formula; symmetry; system; method; remark; result
barium diselenide; C2/c, #15; hole self-trapping; r²SCAN+rVV10; -; "trapping energy 0.01 eV; level position above the VBM 0.28 eV; strain energy of the distorted lattice 0.27 eV"
Sr2PdCu; P21/m; -; r2SCAN meta-GGA; -; "reflectance at 450 nm 43 %; reflectance at 550 nm 50 %; reflectance at 633 nm 55 %; reflectance at 650 nm 56 %"
1T'-molybdenum ditelluride; -; single tin impurity atom; r²SCAN+rVV10; it replaces Te; "ΔH_sol at saturation 0.82 eV; volume change 4.2 Å³ per solute atom"
1L-GaSe/1L-PtTe2; -; -; r²SCAN+rVV10; -; "interlayer binding energy 13.0 meV/Å²; separation between the two sheets 3.67 Å; interfacial dipole -0.0583 eV"
LaNi2Ge; R-3m, #166; -; r2SCAN meta-GGA; -; "spectral extent of optical hyperbolicity 0.00 eV; average interband contribution to Im(ε) in the 800–2500 nm range 25"
C18H20CuN6O10; P-1, #2; -; r²SCAN+rVV10 shifted to the HSE06 gap; -; "refractive index n for 589 nm light polarised at 34° to the c axis 1.55; refractive index at 589 nm in a direction 57° from the b axis 1.71; refractive index at 589 nm in a direction 33° from the b axis 1.87"
Sb3Ga3N5As; P3m1, #156; at 2 GPa; SCAN+rVV10; -; density of states within about 0.4 eV of the Fermi energy 0.215 states/eV per atom
Ta2NbAl; P4/mmm, #123; -; r2SCAN meta-GGA; -; "interband ε2 at 0.5 eV 50; interband ε2 at 0.75 eV 43; interband ε2 at 1 eV 36; interband ε2 at 1.25 eV 36; interband ε2 at 1.5 eV 36; interband ε2 at 2 eV 29"